compound	symmetry	functional	assured Nv*K* for holes (HSE06)	assured hole density-of-states effective mass (HSE06) [m_0]	Nv*K* (electrons, HSE06)	minimum eigenvalue of the electron effective mass tensor at the HSE06 level [m_0]	effective mass m* of electrons along the axis of largest mass from the HSE06 hybrid functional [m_0]	minimum vertical separation between the two lowest conduction bands near the CBM (HSE06) [eV]
Zn₂SnAs₂I₂	P4̄m2	hybrid DFT (HSE06)	0.8	0.70	0.9	0.19	0.25	0.35